## Au2C2Ti3 [P63mc]
r2SCAN results
shear modulus of elasticity: 79 GPa
Young's modulus: 205 GPa